Simulation summary

NbGeAs [P4/nmm] was studied in DFT (r2SCAN), where its cell volume (Z = 2) equals 102.2 Å³. YCoHfN3 [Pmmn] was studied in DFT (r2SCAN), where its cell volume V (Z = 4) equals 278.2 Å³. Within DFT (r2SCAN), GeSi10C5 [P3m1] is found to have a unit cell volume of 232.7 Å³ and a number of atoms in the cell of 16. Within DFT (r2SCAN), MnGaAl3 [Imma] is found to have a volume of the unit cell (Z = 4) of 315.0 Å³. Within DFT (r2SCAN), Ta2NbRuN4 [Pmm2] is found to have a cell volume (8 atoms) of 85.56 Å³. Within DFT (PBEsol), RuO2 [P42/mnm] is found to have a volume of the unit cell (6 atoms) of 61.68 Å³. Within DFT (PBE), GeSb2Se2Te2 [I-4m2] is found to have a unit cell volume (Z = 2) of 419.9 Å³. Within r2SCAN+rVV10, rock salt TiN [Fm-3m] is found to have a unit cell volume of 75.44 Å³, a number of formula units Z of 4 and a volume per atom of 9.430 Å³. AuCl [I41/amd] was studied in vdW-DF-cx, where its unit-cell volume (Z = 8) equals 389.6 Å³. K3As [Fm-3m] was studied in PET-MAD-S 1.6 (machine-learned potential), where its volume of the conventional unit cell (16 atoms) equals 523.0 Å³ and its volume per atom equals 32.69 Å³. CuGaCrO4 [C2/c] was studied in r2SCAN+U, where its volume of the unit cell equals 285.6 Å³ and its number of formula units Z equals 4. Within DFT (r2SCAN), Al [R-3c] is found to have a unit cell volume (hexagonal axes) of 390.2 Å³ and a number of atoms in the cell of 24. La3P2 [C2/m] was studied in DFT (r2SCAN), where its conventional cell volume equals 324.1 Å³ and its number of formula units Z equals 2. Within DFT (PBEsol), Na3N [Pm-3m] is found to have a unit cell volume (4 atoms) of 104.2 Å³ and a volume per atom of 26.04 Å³. Within DFT (r2SCAN), Rb2CoF6 [Fm-3m] is found to have a unit-cell volume of 610.8 Å³, a number of atoms in the cell of 36 and a volume per atom of 16.97 Å³. Within r2SCAN+rVV10, Sn3GeS8 [P-3m1] is found to have a unit cell volume of 267.2 Å³ and a number of formula units Z of 1. Nb3MoN4 [P-6m2] was studied in PET-OMat-S (machine-learned potential), where its unit-cell volume (Z = 1) equals 86.96 Å³. Within DFT (r2SCAN), ScIrZn2 [I4/mmm] is found to have a cell volume V of 121.1 Å³ and a number of formula units Z of 2. Within r2SCAN+rVV10, RbLiTcBr6 [P-31c] is found to have a unit-cell volume (Z = 2) of 592.4 Å³. Ba2BiInSe5 [Cmc21] was studied in DFT (r2SCAN), where its unit cell volume (36 atoms) equals 1118 Å³. MgFe2B2 [I4/mmm] was studied in DFT (PBEsol) (remark: not the ground state), where its unit cell volume (10 atoms) equals 97.52 Å³. Within HSE06+D3, chalcopyrite ZnGeAs2 [I-42d] is found to have a cell volume (Z = 4) of 349.3 Å³. Within DFT (PBEsol), rhombohedral BaBiO3 [R-3] is found to have a volume of the unit cell (hexagonal axes) of 492.7 Å³ and a number of formula units Z of 6. SrPbHg2O2S2 [P3m1] was studied in rVV10, where its unit-cell volume (8 atoms) equals 181.3 Å³. Within DFT (r2SCAN), EuCo2Al9 [P6/mmm] is found to have a unit cell volume (Z = 1) of 205.4 Å³. tetragonal La2CoO4 [I4/mmm] was studied in DFT (PBE), where its unit cell volume equals 188.9 Å³, its number of formula units Z equals 2 and its volume per atom equals 13.50 Å³. SrSnS2 [Pm] was studied in r2SCAN+rVV10, where its conventional cell volume equals 100.7 Å³ and its number of formula units Z equals 1. Within DFT (r2SCAN), ZrRhZn2 [Pmmn] is found to have a cell volume (8 atoms) of 125.0 Å³ and a volume per atom of 15.63 Å³. Within DFT (r2SCAN), NdBO3 [P21/m] is found to have a volume of the conventional unit cell (10 atoms) of 122.0 Å³. Within DFT (r2SCAN), TiSiGe [P2/c] is found to have a unit cell volume (12 atoms) of 178.8 Å³ and a volume per atom of 14.90 Å³. Within DFT (r2SCAN), Y2NiRu [Amm2] is found to have a volume of the conventional unit cell (8 atoms) of 167.6 Å³. Within DFT (r2SCAN), Sc2GeO5 [Cmcm] is found to have a cell volume (Z = 4) of 388.5 Å³.